crystal & symmetry & functional & result \\
\hline
InRhY & P-62m, hexagonal & PBEsol & cell volume V (Z = 3) 185.1 Å³; volume per atom 20.57 Å³ \\
AgLiF4 & I4/mcm, tetragonal & r2SCAN & cell volume (Z = 4) 280.6 Å³ \\
Mg2BaO3 & Immm, orthorhombic & r2SCAN & unit cell volume (12 atoms) 158.6 Å³ \\
GaIrSr2 & Amm2, orthorhombic & r2SCAN & unit cell volume (Z = 2) 226.7 Å³ \\
AuLiCl2 & P63/mmc, hexagonal & r2SCAN+rVV10 & unit cell volume (Z = 2) 164.6 Å³ \\
CuCoTi2 & P4mm, tetragonal & r2SCAN & unit-cell volume (4 atoms) 55.33 Å³ \\
PdSn3Cd4Li8 & Pm-3m, cubic & PBEsol & unit cell volume 274.2 Å³; number of atoms in the cell 16; volume per atom 17.14 Å³ \\
Ga6N5As & P31m, trigonal & r2SCAN+D3(BJ) & volume of the unit cell (Z = 1) 152.8 Å³ \\
In3Ga2Al2As7 & R3m & PBEsol & cell volume V (hexagonal axes) 1051 Å³; number of atoms in the cell 42; volume per atom 25.03 Å³ \\
Ra2CoF6 & I4/mmm & r2SCAN+U & cell volume 288.5 Å³; number of formula units Z 2 \\
LaPd4Al6 & P-6m2 & r2SCAN & unit cell volume (11 atoms) 187.9 Å³ \\
Fe4KCsO7 & P63mc, hexagonal & r2SCAN & unit cell volume 399.4 Å³; number of formula units Z 2 \\
AuKCsP & Ama2, orthorhombic & r2SCAN & cell volume V 514.4 Å³; number of atoms in the cell 16 \\
GaNiHf & P-62m, hexagonal & optB88-vdW & unit cell volume 138.4 Å³; number of atoms in the cell 9; volume per atom 15.38 Å³ \\
PbHfSr2O6 & P4/m, tetragonal & MACE-MPA-0 (machine-learned potential) & unit cell volume 146.1 Å³; number of atoms in the cell 10; volume per atom 14.61 Å³ \\
Zn3Li4Si & P-6m2, hexagonal & r2SCAN+rVV10 & conventional cell volume 128.2 Å³; number of formula units Z 1 \\
magnesium silicon nitride & R3m, rhombohedral & MACE-MPA-0+D3(BJ) (machine-learned potential) & cell volume V (hexagonal axes, Z = 3) 129.3 Å³ \\
Hf5CPN3 & Cm, monoclinic & r2SCAN & conventional cell volume 258.7 Å³; number of atoms in the cell 20 \\
ordered Sc0.75Al0.25N & R-3m, rhombohedral & r2SCAN & unit cell volume (hexagonal axes) 255.8 Å³; number of atoms in the cell 24; volume per atom 10.66 Å³ \\
silicon(IV) fluoride & C2/c, monoclinic & HSE06+D3 & unit cell volume (Z = 4) 301.7 Å³ \\
Ti5C2N3 & R-3m, rhombohedral & PET-MAD-S 1.6 (machine-learned potential) & unit cell volume (hexagonal axes) 294.6 Å³; number of formula units Z 3 \\
SnAlPtMn & F-43m, cubic & PBE & volume of the unit cell 278.6 Å³; number of atoms in the cell 16 \\
AuW2 & Cmme, orthorhombic & OFR2 & conventional cell volume (Z = 4) 193.8 Å³ \\
Ag2AlF5 & Immm & PET-MAD-S 1.6 (machine-learned potential) & conventional cell volume (Z = 2) 206.4 Å³; volume per atom 12.90 Å³ \\